r²SCAN shifted to the HSE06 gap predicts that BaZrSi₂O₇ in C2, monoclinic has an energy at which direct absorption first reaches 1 per micrometre of 6.30 eV, a calculated E_onset − Eg of 0.21 eV, an energy at which direct absorption first reaches 10 per micrometre of 6.49 eV, a linear absorption coefficient (direct transitions, 589 nm) of 0.00 per μm and a η_max of an ideal 0.5 μm thick solar cell (direct transitions only) of 0.0 %.
r²SCAN shifted to the HSE06 gap gives K₂CuP₂O₇ in P-42₁m, tetragonal an energy at which direct absorption first reaches 1 per micrometre of 3.96 eV, a calculated E_onset − Eg of 0.01 eV, an energy at which direct absorption first reaches 10 per micrometre of 3.97 eV, a linear absorption coefficient (direct transitions, 589 nm) of 0.00 per μm and a η_max of an ideal 0.5 μm thick solar cell (direct transitions only) of 0.0 %.
r²SCAN shifted to the HSE06 gap predicts that dipotassium trimolybdate (K₂Mo₃O₁₀) in C2/c, monoclinic has an energy at which direct absorption first reaches 1 per micrometre of 4.99 eV, a calculated E_onset − Eg of 0.14 eV, an energy at which direct absorption first reaches 10 per micrometre of 5.12 eV, a linear absorption coefficient (direct transitions, 589 nm) of 0.00 per μm and a η_max of an ideal 0.5 μm thick solar cell (direct transitions only) of 0.0 %.
r²SCAN shifted to the HSE06 gap predicts that LiCa₂TcN₄ in Pmn2₁, orthorhombic has an energy at which direct absorption first reaches 1 per micrometre of 3.40 eV, a calculated E_onset − Eg of 0.17 eV, an energy at which direct absorption first reaches 10 per micrometre of 3.43 eV, a linear absorption coefficient (direct transitions, 589 nm) of 0.00 per μm and a η_max of an ideal 0.5 μm thick solar cell (direct transitions only) of 1.6 %.
r²SCAN shifted to the HSE06 gap predicts that PbMgSi₂O₆ in C2/c, monoclinic has an energy at which direct absorption first reaches 1 per micrometre of 5.20 eV, a calculated E_onset − Eg of 0.04 eV, an energy at which direct absorption first reaches 10 per micrometre of 5.86 eV, a linear absorption coefficient (direct transitions, 589 nm) of 0.00 per μm and a η_max of an ideal 0.5 μm thick solar cell (direct transitions only) of 0.0 %.
r²SCAN shifted to the HSE06 gap predicts that hafnium pyroarsenate (HfAs₂O₇) in C2/c, monoclinic has an energy at which direct absorption first reaches 1 per micrometre of 6.56 eV, a calculated E_onset − Eg of 0.56 eV, an energy at which direct absorption first reaches 10 per micrometre of 6.86 eV, a linear absorption coefficient (direct transitions, 589 nm) of 0.00 per μm and a η_max of an ideal 0.5 μm thick solar cell (direct transitions only) of 0.0 %.
r²SCAN shifted to the HSE06 gap predicts that K₂TaPN₄ in I-4, tetragonal has an energy at which direct absorption first reaches 1 per micrometre of 4.25 eV, a calculated E_onset − Eg of 0.16 eV, an energy at which direct absorption first reaches 10 per micrometre of 4.50 eV, a linear absorption coefficient (direct transitions, 589 nm) of 0.00 per μm and a η_max of an ideal 0.5 μm thick solar cell (direct transitions only) of 0.0 %.
r²SCAN shifted to the HSE06 gap predicts that NH₄AlBP₂O₈(OH) in P2₁/c, monoclinic has an energy at which direct absorption first reaches 1 per micrometre of 8.43 eV, a calculated E_onset − Eg of 1.13 eV, an energy at which direct absorption first reaches 10 per micrometre of 9.21 eV, a linear absorption coefficient (direct transitions, 589 nm) of 0.00 per μm and a η_max of an ideal 0.5 μm thick solar cell (direct transitions only) of 0.0 %.
r²SCAN shifted to the HSE06 gap gives BaCd(SO₄)₂ in C2/m, monoclinic an energy at which direct absorption first reaches 1 per micrometre of 7.26 eV, a calculated E_onset − Eg of 0.91 eV, an energy at which direct absorption first reaches 10 per micrometre of 7.64 eV, a linear absorption coefficient (direct transitions, 589 nm) of 0.00 per μm and a η_max of an ideal 0.5 μm thick solar cell (direct transitions only) of 0.0 %.
r²SCAN shifted to the HSE06 gap predicts that Li3Ba2NbN4 in C2/c has an energy at which direct absorption first reaches 1 per micrometre of 3.58 eV, a calculated E_onset − Eg of 0.16 eV, an energy at which direct absorption first reaches 10 per micrometre of 3.71 eV, a linear absorption coefficient (direct transitions, 589 nm) of 0.00 per μm and a η_max of an ideal 0.5 μm thick solar cell (direct transitions only) of 0.9 %.
r²SCAN shifted to the HSE06 gap gives In₂HfF₁₁ in Ibam, orthorhombic an energy at which direct absorption first reaches 1 per micrometre of 3.10 eV, a calculated E_onset − Eg of 0.11 eV, an energy at which direct absorption first reaches 10 per micrometre of 3.34 eV, a linear absorption coefficient (direct transitions, 589 nm) of 0.00 per μm and a η_max of an ideal 0.5 μm thick solar cell (direct transitions only) of 3.2 %.
r²SCAN shifted to the HSE06 gap gives Ba₃In₂WO₉ in P-3m1, trigonal an energy at which direct absorption first reaches 1 per micrometre of 3.96 eV, a calculated E_onset − Eg of 0.09 eV, an energy at which direct absorption first reaches 10 per micrometre of 4.89 eV, a linear absorption coefficient (direct transitions, 589 nm) of 0.00 per μm and a η_max of an ideal 0.5 μm thick solar cell (direct transitions only) of 0.1 %.
r²SCAN+rVV10 shifted to the HSE06 gap predicts that Sr₄CaS₅ in I4/mmm, tetragonal has an energy at which direct absorption first reaches 1 per micrometre of 3.92 eV, a calculated E_onset − Eg of 0.51 eV, an energy at which direct absorption first reaches 10 per micrometre of 4.10 eV, a linear absorption coefficient (direct transitions, 589 nm) of 0.00 per μm and a η_max of an ideal 0.5 μm thick solar cell (direct transitions only) of 0.1 %.
r²SCAN shifted to the HSE06 gap predicts that BaCa₂CuF₈ in P-1, triclinic has an energy at which direct absorption first reaches 1 per micrometre of 5.56 eV, a calculated E_onset − Eg of 0.06 eV, an energy at which direct absorption first reaches 10 per micrometre of 7.48 eV, a linear absorption coefficient (direct transitions, 589 nm) of 0.00 per μm and a η_max of an ideal 0.5 μm thick solar cell (direct transitions only) of 0.0 %.
r²SCAN+rVV10 shifted to the HSE06 gap gives KCaErCl₆ in P-31c, trigonal (remark: 4f levels left out) an energy at which direct absorption first reaches 1 per micrometre of 7.02 eV, a calculated E_onset − Eg of 0.09 eV, an energy at which direct absorption first reaches 10 per micrometre of 7.15 eV, a linear absorption coefficient (direct transitions, 589 nm) of 0.00 per μm and a η_max of an ideal 0.5 μm thick solar cell (direct transitions only) of 0.0 %.
r²SCAN shifted to the HSE06 gap gives ZnSnP2O7 in P-1 an energy at which direct absorption first reaches 1 per micrometre of 5.23 eV, a calculated E_onset − Eg of 0.23 eV, an energy at which direct absorption first reaches 10 per micrometre of 5.44 eV, a linear absorption coefficient (direct transitions, 589 nm) of 0.00 per μm and a η_max of an ideal 0.5 μm thick solar cell (direct transitions only) of 0.0 %.
r²SCAN+rVV10 shifted to the HSE06 gap gives Rb₂H₂Se in C2/c, monoclinic an energy at which direct absorption first reaches 1 per micrometre of 4.34 eV, a calculated E_onset − Eg of 0.24 eV, an energy at which direct absorption first reaches 10 per micrometre of 4.49 eV, a linear absorption coefficient (direct transitions, 589 nm) of 0.00 per μm and a η_max of an ideal 0.5 μm thick solar cell (direct transitions only) of 0.0 %.
r²SCAN shifted to the HSE06 gap predicts that BaAlH₅ in Pna2₁, orthorhombic has an energy at which direct absorption first reaches 1 per micrometre of 3.86 eV, a calculated E_onset − Eg of 0.21 eV, an energy at which direct absorption first reaches 10 per micrometre of 4.64 eV, a linear absorption coefficient (direct transitions, 589 nm) of 0.00 per μm and a η_max of an ideal 0.5 μm thick solar cell (direct transitions only) of 0.2 %.
r²SCAN shifted to the HSE06 gap predicts that Rb₂AuGaH₆ in Cm, monoclinic has an energy at which direct absorption first reaches 1 per micrometre of 4.88 eV, a calculated E_onset − Eg of 0.07 eV, an energy at which direct absorption first reaches 10 per micrometre of 4.91 eV, a linear absorption coefficient (direct transitions, 589 nm) of 0.00 per μm and a η_max of an ideal 0.5 μm thick solar cell (direct transitions only) of 0.0 %.
r²SCAN+rVV10 shifted to the HSE06 gap predicts that Cs2KTlO3 in C2/m has an energy at which direct absorption first reaches 1 per micrometre of 3.06 eV, a calculated E_onset − Eg of 0.07 eV, an energy at which direct absorption first reaches 10 per micrometre of 3.48 eV, a linear absorption coefficient (direct transitions, 589 nm) of 0.00 per μm and a η_max of an ideal 0.5 μm thick solar cell (direct transitions only) of 3.7 %.
r²SCAN+U shifted to the HSE06 gap predicts that CsRb₂MoF₆ in P2₁/c, monoclinic has an energy at which direct absorption first reaches 1 per micrometre of 6.36 eV, a calculated E_onset − Eg of 2.51 eV, an energy at which direct absorption first reaches 10 per micrometre of 8.24 eV, a linear absorption coefficient (direct transitions, 589 nm) of 0.00 per μm and a η_max of an ideal 0.5 μm thick solar cell (direct transitions only) of 0.0 %.
r²SCAN shifted to the HSE06 gap gives K2Th(BO3)2 in R-3m an energy at which direct absorption first reaches 1 per micrometre of 6.99 eV, a calculated E_onset − Eg of 1.44 eV, an energy at which direct absorption first reaches 10 per micrometre of 7.19 eV, a linear absorption coefficient (direct transitions, 589 nm) of 0.00 per μm and a η_max of an ideal 0.5 μm thick solar cell (direct transitions only) of 0.0 %.
r²SCAN+U shifted to the HSE06 gap gives CsSrTiF₆ in Imma, orthorhombic an energy at which direct absorption first reaches 1 per micrometre of 7.46 eV, a calculated E_onset − Eg of 4.21 eV, an energy at which direct absorption first reaches 10 per micrometre of 7.94 eV, a linear absorption coefficient (direct transitions, 589 nm) of 0.00 per μm and a η_max of an ideal 0.5 μm thick solar cell (direct transitions only) of 0.2 %.
r²SCAN+U shifted to the HSE06 gap gives vanadium(II) phosphate (V₃(PO₄)₂) in P-1, triclinic an energy at which direct absorption first reaches 1 per micrometre of 3.49 eV, a calculated E_onset − Eg of 0.23 eV, an energy at which direct absorption first reaches 10 per micrometre of 5.58 eV, a linear absorption coefficient (direct transitions, 589 nm) of 0.00 per μm and a η_max of an ideal 0.5 μm thick solar cell (direct transitions only) of 1.1 %.
r²SCAN shifted to the HSE06 gap gives CsScH₂As₂O₈ in P-1, triclinic an energy at which direct absorption first reaches 1 per micrometre of 6.55 eV, a calculated E_onset − Eg of 0.45 eV, an energy at which direct absorption first reaches 10 per micrometre of 6.93 eV, a linear absorption coefficient (direct transitions, 589 nm) of 0.00 per μm and a η_max of an ideal 0.5 μm thick solar cell (direct transitions only) of 0.0 %.
r²SCAN shifted to the HSE06 gap + SOC gives BiZrSbO₆ in P-31c, trigonal an energy at which direct absorption first reaches 1 per micrometre of 3.33 eV, a calculated E_onset − Eg of 0.18 eV, an energy at which direct absorption first reaches 10 per micrometre of 4.05 eV, a linear absorption coefficient (direct transitions, 589 nm) of 0.00 per μm and a η_max of an ideal 0.5 μm thick solar cell (direct transitions only) of 2.1 %.
r²SCAN+U shifted to the HSE06 gap predicts that FrMnVF₆ in Imma, orthorhombic has an energy at which direct absorption first reaches 1 per micrometre of 3.45 eV, a calculated E_onset − Eg of 0.09 eV, an energy at which direct absorption first reaches 10 per micrometre of 6.91 eV, a linear absorption coefficient (direct transitions, 589 nm) of 0.00 per μm and a η_max of an ideal 0.5 μm thick solar cell (direct transitions only) of 1.0 %.
r²SCAN+rVV10 shifted to the HSE06 gap gives C₈H₆CdClN₃O₃S in P2₁, monoclinic an energy at which direct absorption first reaches 1 per micrometre of 5.28 eV, a calculated E_onset − Eg of 0.01 eV, an energy at which direct absorption first reaches 10 per micrometre of 5.44 eV, a linear absorption coefficient (direct transitions, 589 nm) of 0.00 per μm and a η_max of an ideal 0.5 μm thick solar cell (direct transitions only) of 0.0 %.
r²SCAN+rVV10 shifted to the HSE06 gap predicts that C₄H₈CdO₆ in P2₁/c, monoclinic has an energy at which direct absorption first reaches 1 per micrometre of 6.76 eV, a calculated E_onset − Eg of 0.43 eV, an energy at which direct absorption first reaches 10 per micrometre of 7.19 eV, a linear absorption coefficient (direct transitions, 589 nm) of 0.00 per μm and a η_max of an ideal 0.5 μm thick solar cell (direct transitions only) of 0.0 %.
r²SCAN+rVV10 shifted to the HSE06 gap predicts that CsAuS₃ in C2/c, monoclinic has an energy at which direct absorption first reaches 1 per micrometre of 3.03 eV, a calculated E_onset − Eg of 0.12 eV, an energy at which direct absorption first reaches 10 per micrometre of 3.35 eV, a linear absorption coefficient (direct transitions, 589 nm) of 0.00 per μm and a η_max of an ideal 0.5 μm thick solar cell (direct transitions only) of 4.1 %.
r²SCAN shifted to the HSE06 gap predicts that LiBeBO₃ in P-1, triclinic has an energy at which direct absorption first reaches 1 per micrometre of 8.68 eV, a calculated E_onset − Eg of 0.53 eV, an energy at which direct absorption first reaches 10 per micrometre of 8.89 eV, a linear absorption coefficient (direct transitions, 589 nm) of 0.00 per μm and a η_max of an ideal 0.5 μm thick solar cell (direct transitions only) of 0.0 %.
r²SCAN+rVV10 shifted to the HSE06 gap predicts that LiYI₄ in C2/m, monoclinic has an energy at which direct absorption first reaches 1 per micrometre of 3.93 eV, a calculated E_onset − Eg of 0.89 eV, an energy at which direct absorption first reaches 10 per micrometre of 4.18 eV, a linear absorption coefficient (direct transitions, 589 nm) of 0.00 per μm and a η_max of an ideal 0.5 μm thick solar cell (direct transitions only) of 1.4 %.